{"formula": "cubic Cs2KIrF6 (cesium potassium iridium fluoride)", "sg": "Fm-3m", "xc": "hybrid DFT (HSE06)", "unit-cell volume (Z = 4) [Å³]": 773.0}
{"formula": "SrRhBi", "sg": "Pnma", "xc": "r2SCAN+rVV10", "unit-cell volume [Å³]": 299.4, "number of atoms in the cell": 12}
{"formula": "rhombohedral K3Cu3Sb2 (potassium copper antimonide)", "sg": "R-3m", "xc": "PET-OMAD-S (machine-learned potential)", "unit-cell volume (hexagonal axes) [Å³]": 648.1, "number of formula units Z": 3}
{"formula": "cubic calcium zirconate", "sg": "Pm-3m", "xc": "MACE-MPA-0 (machine-learned potential)", "unit-cell volume [Å³]": 72.03, "number of atoms in the cell": 5}
{"formula": "Ti4C3N", "sg": "Pm-3m", "xc": "DFT (LDA)", "unit-cell volume [Å³]": 76.11, "number of atoms in the cell": 8, "volume per atom [Å³]": 9.514}
{"formula": "hexagonal Ta-Fe-Co compound Ta2Fe3Co", "sg": "P63/mmc", "xc": "DFT (r2SCAN)", "unit-cell volume [Å³]": 160.1, "number of formula units Z": 2}
{"formula": "orthorhombic chromium vanadate", "sg": "Cmmm", "xc": "r2SCAN+U", "unit-cell volume (Z = 2) [Å³]": 115.9, "volume per atom [Å³]": 9.660}
{"formula": "anatase hafnium oxide", "xc": "PET-OMat-S (machine-learned potential)", "unit-cell volume [Å³]": 169.7, "number of formula units Z": 4}
{"formula": "Ti2CN", "sg": "Pmma", "xc": "rev-vdW-DF2", "unit-cell volume [Å³]": 78.44, "number of formula units Z": 2, "volume per atom [Å³]": 9.805}
{"formula": "trigonal ordered AgI0.5Br0.5", "sg": "P3m1", "xc": "r2SCAN+rVV10", "unit-cell volume [Å³]": 128.5, "number of atoms in the cell": 4}
{"formula": "orthorhombic NaCoCaBaN", "sg": "Imma", "xc": "hybrid DFT (HSE06)", "unit-cell volume [Å³]": 445.7, "number of formula units Z": 4}
{"formula": "orthorhombic magnesium metaborate", "sg": "Cccm", "xc": "DFT-PBEsol", "unit-cell volume (28 atoms) [Å³]": 229.0, "volume per atom [Å³]": 8.180}
{"formula": "RbLi2YCl6", "sg": "R-3", "xc": "PET-OMAD-S (machine-learned potential)", "unit-cell volume (hexagonal axes, Z = 3) [Å³]": 850.0}
{"formula": "CrAs2", "sg": "C2/m", "xc": "PET-OMat-S (machine-learned potential)", "unit-cell volume (12 atoms) [Å³]": 184.9}
{"formula": "tetragonal GeSi2", "sg": "I41/amd", "xc": "r2SCAN+rVV10", "unit-cell volume [Å³]": 249.4, "number of atoms in the cell": 12}
{"formula": "orthorhombic Mn3AsO8H4", "sg": "Pnma", "xc": "r2SCAN+U", "unit-cell volume [Å³]": 668.2, "number of formula units Z": 4}
{"formula": "ReO3-type tungsten trioxide", "xc": "TPSS", "unit-cell volume [Å³]": 56.21, "number of atoms in the cell": 4}
{"formula": "orthorhombic calcium magnesium silicide", "sg": "Pnma", "xc": "PET-OMat-S+D3(BJ) (machine-learned potential)", "unit-cell volume (12 atoms) [Å³]": 262.0}
{"formula": "trigonal tin dioxide", "sg": "P3121", "xc": "SevenNet-l3i5 (machine-learned potential)", "unit-cell volume [Å³]": 162.1, "number of formula units Z": 3}
{"formula": "rhombohedral RbNa2P (rubidium sodium phosphide)", "sg": "R3m", "xc": "DFT (r2SCAN)", "unit-cell volume (hexagonal axes) [Å³]": 389.6, "number of formula units Z": 3}
{"formula": "cubic In4As3P", "sg": "P-43m", "xc": "revTPSS", "unit-cell volume [Å³]": 223.6, "number of formula units Z": 1, "volume per atom [Å³]": 27.95}
{"formula": "cubic Mn-Sn compound Mn3Sn", "sg": "Fm-3m", "xc": "PET-OMat-S (machine-learned potential)", "remark": "not the ground state", "unit-cell volume (16 atoms) [Å³]": 220.3, "volume per atom [Å³]": 13.77}
{"formula": "trigonal ZrCaTeO6", "sg": "P-31c", "xc": "DFT (r2SCAN)", "unit-cell volume [Å³]": 245.9, "number of atoms in the cell": 18}
{"formula": "SrCuO2", "sg": "Cmcm", "xc": "CHGNet 0.3.0 (machine-learned potential)", "unit-cell volume (16 atoms) [Å³]": 234.3, "volume per atom [Å³]": 14.65}